We ran PET-OMat-S (machine-learned potential) on ZrRuCoGa (F-43m) and found that its energy of formation is -0.50 eV per atom.
We ran r2SCAN+U+rVV10 on CsMnGe2Br8 (P-1) and found that its effective density of valence states at 300 K is 8.9e+19 per cm³, its distance to the next valence band of its spin is 0.05 eV and its distance to the valence top of the other spin is 0.11 eV.
We ran DFT-r2SCAN on CuNbO$_3$ (C2/m) (remark: doubtful) and found that its static permittivity is 18.3.
When Co3Si (P63/mmc) is calculated with DFT-r2SCAN, the absorption of a small sphere in water (400 to 700 nm) is 15 μm²/μm³ and the absorption of a small sphere in water (700 to 1350 nm) is 3.7 μm²/μm³.
When PdPt$_6$Zn$_5$ (Immm) is calculated with DFT-r2SCAN, the absorption of a small sphere in water (400 to 700 nm) is 17 μm²/μm³ and the absorption of a small sphere in water (700 to 1350 nm) is 5.2 μm²/μm³.
When the Mössbauer signal from 193Ir nuclei in TiCrMnIr (F$\bar{4}$3m) is calculated with DFT-r2SCAN, the isomer shift against Ir metal (Ir) is 1.23 mm/s and the quadrupole splitting (Ir) is 0.00 mm/s.
When SrZn$_2$F$_6$ (C2/m) is calculated with r2SCAN shifted to the HSE06 gap, the onset of direct absorption at 1 per μm is 8.09 eV, the computed onset above band gap is 1.16 eV, the onset of direct absorption at 10 per μm is 8.56 eV, the direct absorption at 589 nm is 0.00 per μm and the efficiency of an ideal solar cell 0.5 μm thick by direct absorption is 0.0 %.
When Sc$_6$GeTe$_3$S$_2$ (C2/m) is calculated with DFT-r2SCAN, the absorption of a small sphere in water (400 to 700 nm) is 17 μm²/μm³ and the absorption of a small sphere in water (700 to 1350 nm) is 10 μm²/μm³.
We ran LDA (VWN) on CoIr$_2$Si$_2$ (P$\bar{3}$m1) and found that its computed band gap is 0.00 eV.
When the point defect $\mathrm{H_{i}}$ in BaHf$_2$O$_5$ (C2/m) is calculated with DD-RSH-CAM, the transition level above valence band (+1/-1) is 4.85 eV and the transition level below conduction band (+1/-1) is 1.65 eV.
We ran a dielectric-dependent hybrid+SOC on LaGaO3/LaAlO3 on LaAlO3(001) and found that its hole barrier from the first layer into the second is 0.139 eV, its computed first layer's gap is 5.348 eV and its computed second layer's gap is 5.680 eV.
We ran DFT-r2SCAN on Th(SO4)(OH)2 (Pnma) and found that its rms displacement at 298 K (Th, a) is 0.085 Å, its rms displacement at 298 K (Th, b) is 0.075 Å, its rms displacement at 298 K (Th, c) is 0.080 Å, its rms displacement at 298 K (H, a) is 0.156 Å, its rms displacement at 298 K (H, b) is 0.215 Å and its rms displacement at 298 K (H, c) is 0.222 Å.
When Sb on Sn's site in BaZn3Sn4O12 (Im-3) is calculated with DFT-HSE06, the transition level above valence band (+1/0) is 2.95 eV and the transition level below conduction band (+1/0) is 0.00 eV.
When largely disordered Ba3Be on amorphous Al2O3 with 4.5 O/nm² between them is calculated with r2SCAN with HSE06 band edges (remark: a learned potential made the glass; doubtful), the hole barrier is 5.206 eV.
When ZrIr$_2$Pt (P4/mmm) is calculated with TM, the density of states within about 0.4 eV of the Fermi level is 0.531 states/eV per atom.
We ran MACE-MPA-0 (machine-learned potential) on Ba3P2O2Se6 (P-3m1) and found that its volume is 28.6 Å³ per atom.
When La$_2$Ni$_3$ZnP$_4$ (P$\bar{4}$m2) is calculated with DFT-r2SCAN, the plasma frequency is 2.92 eV, the rms Fermi velocity is 4.05 ×10⁵ m/s, the resistivity times mean free path is 25.0 ×10⁻¹⁶ Ω m², the lowest plasma frequency is 2.62 eV, the highest plasma frequency is 3.06 eV and the resistivity times mean free path along best axis is 23.6 ×10⁻¹⁶ Ω m².
When Pr$_2$Co$_2$SiC (Immm) is calculated with DFT-r2SCAN, the states at the Fermi level per eV per atom of its element (Pr 5d) is 0.39, the states at the Fermi level per eV per atom of its element (Co 3d) is 0.45, the states at the Fermi level per eV per atom of its element (Si 3p) is 0.22 and the states at the Fermi level per eV per atom of its element (C 2p) is 0.20.
When a (20$\bar{1}$)-oriented surface of Cu$_2$ZnSnTeSe$_3$ (Cm) (outermost layer Se, subsurface 2 Cu) is calculated with r2SCAN+rVV10, the work function is 5.43 eV.
We ran r2SCAN+U on RbCrUO6 (P21/c) and found that its mean Bader charge (Rb) is 0.91 e, its mean Bader charge (Cr) is 2.12 e, its mean Bader charge (U) is 3.08 e and its mean Bader charge (O) is -1.02 e.
We ran DFT-r2SCAN on MnAlSn (Pnma) and found that its energy of formation is 0.23 eV per atom.
We ran r2SCAN+D4 on S$_4$O$_{12}$ (P$\bar{4}$2$_1$c) and found that its density is 2.49 g/cm³ and its energy above competing phases is -195 meV/atom. Experiment gives S4O12 (phase not stated) a density of 2.29 g/cm³ (298 K).
When Nb$_3$Al$_2$C (100) on copper aluminum ditelluride (110) is calculated with r2SCAN+rVV10, the shortest distance across is 1.91 Å and the interface dipole is -0.48 eV.
When Sr$_4$GaAs$_4$ (P4$_2$/nmc) is calculated with DFT-HSE06, the computed band gap is 0.00 eV.
When GaTeF (Pnnm) is calculated with r2SCAN+rVV10, the volume is 22.9 Å³ per atom.
When VMoPd3 (C2/m) is calculated with DFT-r2SCAN, the field gradient Vzz (V) is 1.54 ×10²¹ V/m², the field gradient's asymmetry (V) is 0.61, the quadrupole coupling size (V) is 1.94 MHz, the highest NQR line (V) is 0.400 MHz, the field gradient Vzz (Mo) is 1.42 ×10²¹ V/m² and the field gradient's asymmetry (Mo) is 0.37.
When Sr$_2$LaTaO$_6$ (C2/m) is calculated with DFT-r2SCAN, the energy of formation is -3.36 eV per atom.
We ran DFT-r2SCAN on a (2$\bar{1}$$\bar{1}$2)-oriented surface of Zr$_6$O$_2$N (P$\bar{3}$1m) and found that its surface energy is 1.88 J/m².
We ran r2SCAN+rVV10 on I41md NbAs(001) on Cmc21 Ge2ON2(010) and found that its shortest distance across is 2.04 Å.
When Hf2InAl (P4/mmm) is calculated with DFT-r2SCAN, the interband ε2 (0.5 eV) is 28, the interband ε2 (0.75 eV) is 24, the interband ε2 (1 eV) is 14, the interband ε2 (1.25 eV) is 19, the interband ε2 (1.5 eV) is 15 and the interband ε2 (2 eV) is 17.
We ran DFT-r2SCAN on the (100) surface of Ru4Ir5 (I4/mmm) and found that its surface energy is 3.23 J/m².
When Mn2Co2RhIrAl2 (P-4m2) is calculated with DFT-r2SCAN, the sizes of spin moments (with spin-orbit coupling, Mn) is 3.24 μB, the sizes of spin moments (with spin-orbit coupling, Co) is 1.17 μB, the sizes of spin moments (with spin-orbit coupling, Rh) is 0.24 μB and the net spin moment (with spin-orbit coupling) is 8.48 μB per formula unit.